DFT results

According to r2SCAN+rVV10, Cu2 Se2 Sn1 Te2 Zn1 [No. 5] has a Debye sound velocity of 2.28 km s⁻¹, a maximum speed of sound in any direction of 4.24 km s⁻¹, a min. single-crystal sound speed (all directions) of 1.61 km s⁻¹, a polycrystalline acoustic impedance of 23.5 MRayl and a Cahill's glass limit of the phonon thermal conductivity at 300 K of 0.50 W/m-K.